First-principles data

RbSeS4 (No. 2); r2SCAN+rVV10; effective mass of holes at 4° to the ab-plane normal: 1.1 mₑ; m*h (19° off [110]): 1.5 mₑ; m*h (4° off [1−10]): 6.3 mₑ
C10H13N5O4 (No. 4); r2SCAN+rVV10; CBM effective mass: 17.00 mₑ
Ca3Cu2O5 (calcium copper oxide) (No. 71); r2SCAN; Cu-site Vzz: 0.99 ×10²¹ V/m²; quadrupole asymmetry parameter for copper: 0.01; size of the Cu NMR quadrupolar coupling CQ: 5.29 MHz; highest ν_NQR(Cu): 2.65 MHz
Ba2BiNbO6 (barium bismuth niobium oxide) (No. 148); r2SCAN; frequency ω of the strongest infrared-active mode: 52 cm⁻¹; integrated molar absorption coefficient of the strongest IR band: 6275 km/mol; ΣI_IR: 18463 km/mol; highest longitudinal-optic (LO) polar mode frequency: 646 cm⁻¹
Al2MoC2 (P-6m2); PET-OMAD-S (machine-learned potential); average volume per atom: 11.6 Å³ per atom
monoclinic ZnSiO3 pyroxene, Cl_{O}, 8f site at (0.12, 0.26, 0.13), most favorable growth conditions for the defect; r2SCAN with HSE06 band edges; energy of formation for net charge +1 with the electron chemical potential at the VBM: -1.39 eV; energy of formation for net charge 0 with the electron chemical potential at the VBM: 3.41 eV; energy of formation for net charge -1 with the electron chemical potential at the VBM: 8.43 eV
baddeleyite-type HfO2, Ba_{Hf}-S_{O} complex; HSE06; metastable (3+/2+) defect level above the top of the valence band: 1.03 eV; metastable (3+/2+) defect level below the bottom of the conduction band: 4.66 eV; metastable (2+/+) defect level above the top of the valence band: 3.16 eV; metastable (2+/+) defect level below the bottom of the conduction band: 2.53 eV; metastable (+/0) defect level above the top of the valence band: 1.46 eV; metastable (+/0) defect level below the bottom of the conduction band: 4.22 eV
Cs2RbMnO4 (cesium rubidium manganese oxide) (No. 44); r2SCAN+U; E_f: -1.76 eV atom⁻¹
Hf(0001)/Ba3V2O8(0001); r2SCAN+rVV10; minimum distance across the interface d_min: 2.15 angstrom; interfacial dipole energy: 3.83 eV
Sr2Co2GaC (strontium cobalt gallium carbide) (No. 71); r2SCAN (remark: The state that began with all its spins parallel has lost its moments, and lies 78 meV per spin above this order in r2SCAN, which is far less than parallel spins do in the model. So its spins don't follow the model, and none of these values can be relied on); ⟨μ_spin(Co)⟩ including induced moments: 0.97 μB
amorphous Sb34Ge12Se54; r2SCAN+rVV10 (remark: a learned potential made the glass; this method failed its lab check; its conductivities tend to be low); κAF at 600 K: 0.157 W m⁻¹ K⁻¹
Ca2Cu4AlSi3 (P-4m2); r2SCAN; average volume per atom: 16.2 Å³ per atom
La3Ni7Au2 intermetallic (No. 166); r2SCAN; shortest Ni–Ni bond length: 2.52 angstrom; shortest Ni–Au bond length: 2.65 angstrom; shortest La–Ni bond length: 2.93 angstrom; shortest La–Au bond length: 3.01 angstrom
YAg2GaS4 (yttrium silver gallium sulfide) (No. 82), cell parameters taken from ScAg2GaS4; HSE06; calculated VBM–CBM gap: 2.82 eV
Li2Zr3N4 (lithium zirconium nitride) (No. 166), spin-orbit: if heavy; r2SCAN; ρph(300 K) along the best-conducting direction (r2SCAN, SOC-corrected where applicable): 59.86 uOhm cm; resistivity along the most resistive direction divided by that along the least resistive (r²SCAN, any spin-orbit correction included): 25.97; ρph(77 K) from Ziman's resistivity formula: 11.09 uOhm cm; phonon-limited TCR at 300 K (r2SCAN, including any SOC correction): 0.402 % per K; Drude relaxation time at 300 K (r2SCAN, with any spin-orbit correction): 3.2 fs; ωp (r2SCAN + SOC correction, if any): 4.18 eV
Mg2HgTe3 (Cc); HSE06; calculated VBM–CBM gap: 2.07 eV